When La5Au2Sn (I4/mcm) is calculated with r2SCAN, the formation energy relative to the convex hull is 14 meV atom⁻¹, the cohesion energy is 4.45 eV atom⁻¹, the density of states at the Fermi level is 0.85 per eV per atom, the Sommerfeld constant without mass enhancement is 16.08 mJ/(mol K²), the crystal density is 8.06 g/cm3 and the E_form (SOC) is -0.756 eV atom⁻¹.
We ran r2SCAN on Ti2Au6In (C2/m) and found that its formation energy relative to the convex hull is 55 meV atom⁻¹, its cohesion energy is 3.93 eV atom⁻¹, its density of states at the Fermi level is 0.37 per eV per atom, its Sommerfeld constant without mass enhancement is 7.74 mJ/(mol K²), its crystal density is 14.65 g/cm3 and its E_form (SOC) is -0.361 eV atom⁻¹.
We ran r2SCAN+rVV10 on Y3Bi2Te (P-3m1) and found that its formation energy relative to the convex hull is 9 meV atom⁻¹, its cohesion energy is 4.74 eV atom⁻¹, its density of states at the Fermi level is 0.30 per eV per atom, its Sommerfeld constant without mass enhancement is 4.26 mJ/(mol K²), its crystal density is 7.39 g/cm3 and its E_form (SOC) is -1.278 eV atom⁻¹.
When Mn2C (I4/mcm) is calculated with PBEsol+DMFT, the Sommerfeld coefficient is 26.682 mJ/(mol K²).
When Au9In4 with Sb substituted for 3 of the 16 In atoms is calculated with r2SCAN (remark: it fails the test of stability), the volume change relative to the constituent elements is -1.84 %, the formation enthalpy is -0.1107 eV/atom and the energy with respect to the most stable combination of other phases is 0.0364 eV/atom.
When TiNiGa (I4mm) is calculated with PBEsol+DMFT, the Sommerfeld coefficient is 9.702 mJ/(mol K²).
We ran r2SCAN+rVV10 on amorphous Hf54La24Al11Ti11 oxide (remark: a learned potential made the glass) and found that its vibrational entropy at room temperature is 2.51 k_B per atom and its E_ZPE is 66.4 meV atom⁻¹.
When Hf-Si-O glass (cation ratio Hf:Si = 95:5) is calculated with r2SCAN+rVV10 (remark: a learned potential made the glass), the vibrational entropy at room temperature is 2.43 k_B per atom and the E_ZPE is 69.2 meV atom⁻¹.
We ran r2SCAN on Al2Eu2CaGe4 (C2/m) and found that its formation energy relative to the convex hull is 16 meV atom⁻¹, its cohesion energy is 3.86 eV atom⁻¹, its density of states at the Fermi level is 0.15 per eV per atom, its Sommerfeld constant without mass enhancement is 3.24 mJ/(mol K²) and its crystal density is 5.59 g/cm3.
When In2Au4AgBa (R-3m) is calculated with r2SCAN, the formation energy relative to the convex hull is 79 meV atom⁻¹, the cohesion energy is 3.32 eV atom⁻¹, the density of states at the Fermi level is 0.39 per eV per atom, the Sommerfeld constant without mass enhancement is 7.28 mJ/(mol K²), the crystal density is 11.26 g/cm3 and the E_form (SOC) is -0.386 eV atom⁻¹.
When Sc2Mn2Si2C (C2/m) is calculated with r2SCAN, the formation energy relative to the convex hull is 0.0 meV atom⁻¹, the cohesion energy is 5.11 eV atom⁻¹, the density of states at the Fermi level is 0.37 per eV per atom, the Sommerfeld constant without mass enhancement is 6.09 mJ/(mol K²) and the crystal density is 4.51 g/cm3.
We ran PET-MAD, by thermodynamic integration on AgPd6Ta (P4/mmm) and found that its Tm (universal MLIP) is 1511 K, its ΔH_fus (uMLIP) is 184.8 kJ/mol and its volume change on melting (universal potential) is 6.4 %.
We ran PBEsol on GeSi9 (Imm2) and found that its minimum optical phonon frequency ω_min at the Γ point (imaginary modes negative) is 96.79 cm-1, its mean linear thermal expansivity at room temperature is 2.152 ×10⁻⁶ K⁻¹, its Grüneisen constant γ at room temperature is 0.355, its constant-pressure heat capacity at room temperature is 202.9 J/(mol K) and its S at 298.15 K is 211.5 J/(mol K).
When CsCl-type PdMg is calculated with r2SCAN, the formation energy relative to the convex hull is 0.0 meV atom⁻¹, the cohesion energy is 3.62 eV atom⁻¹, the density of states at the Fermi level is 0.40 per eV per atom, the Sommerfeld constant without mass enhancement is 1.88 mJ/(mol K²) and the crystal density is 6.91 g/cm3.
When SnLaSr (P6_3/mmc) is calculated with r2SCAN, the formation energy relative to the convex hull is 94 meV atom⁻¹, the cohesion energy is 3.65 eV atom⁻¹, the density of states at the Fermi level is 0.77 per eV per atom, the Sommerfeld constant without mass enhancement is 5.43 mJ/(mol K²), the crystal density is 5.67 g/cm3 and the E_form (SOC) is -0.654 eV atom⁻¹.
When AgCu2Ga (P-6m2) is calculated with r2SCAN, the S at 298.15 K is 155.04 J/(mol K).
When VSb4 (C2/c) is calculated with PBEsol+DMFT, the Sommerfeld coefficient is 18.445 mJ/(mol K²).
We ran PBEsol+DMFT at 600 K with a fixed double counting on Nb3Co3C (Fd-3m) and found that its relative DMFT spectral weight of the magnetic ions at the poorer gap edge (taken as 0 for no gap or a gap set by a wide band) is 0.00 % and its electronic heat capacity coefficient by DMFT is 24.01 mJ/(mol K²).
We ran r2SCAN on Sc3SiN (Pm-3m) and found that its formation energy relative to the convex hull is 81 meV atom⁻¹, its cohesion energy is 5.54 eV atom⁻¹, its density of states at the Fermi level is 0.54 per eV per atom, its Sommerfeld constant without mass enhancement is 6.35 mJ/(mol K²) and its crystal density is 3.62 g/cm3.
We ran r2SCAN+rVV10 on BiAuCa2 (P4/mmm) and found that its formation energy relative to the convex hull is 113 meV atom⁻¹, its cohesion energy is 3.55 eV atom⁻¹, its density of states at the Fermi level is 0.27 per eV per atom, its Sommerfeld constant without mass enhancement is 2.56 mJ/(mol K²), its crystal density is 7.58 g/cm3 and its E_form (SOC) is -0.833 eV atom⁻¹.
When Ni3Te4 (Fd-3m) is calculated with r2SCAN, the formation energy relative to the convex hull is 0.0 meV atom⁻¹, the cohesion energy is 3.51 eV atom⁻¹, the density of states at the Fermi level is 0.61 per eV per atom, the Sommerfeld constant without mass enhancement is 10.08 mJ/(mol K²), the crystal density is 7.52 g/cm3 and the E_form (SOC) is -0.216 eV atom⁻¹.
We ran r2SCAN+U on V3Zn2O8 (P1) and found that its molar heat capacity at constant volume at 50 K is 30 J/(mol K), its molar heat capacity at constant volume at 100 K is 88 J/(mol K), its molar heat capacity at constant volume at 200 K is 186 J/(mol K), its molar heat capacity at constant volume at 298 K is 240 J/(mol K), its molar heat capacity at constant volume at 600 K is 298 J/(mol K) and its molar heat capacity at constant volume at 1000 K is 315 J/(mol K).
We ran r2SCAN+rVV10 on Rb2TeSe4 (C2/m) and found that its vibrational contribution to the entropy at 50 K is 65.8 J/(mol K), its vibrational contribution to the entropy at 100 K is 149.8 J/(mol K), its vibrational contribution to the entropy at 200 K is 257.6 J/(mol K), its vibrational contribution to the entropy at 298 K is 324.8 J/(mol K), its vibrational contribution to the entropy at 600 K is 445.2 J/(mol K) and its vibrational contribution to the entropy at 1000 K is 534.1 J/(mol K).
When MgZrPtCu (F-43m) is calculated with r2SCAN, the formation energy relative to the convex hull is 27 meV atom⁻¹, the cohesion energy is 4.89 eV atom⁻¹, the density of states at the Fermi level is 0.61 per eV per atom, the Sommerfeld constant without mass enhancement is 5.80 mJ/(mol K²), the crystal density is 9.30 g/cm3 and the E_form (SOC) is -0.637 eV atom⁻¹.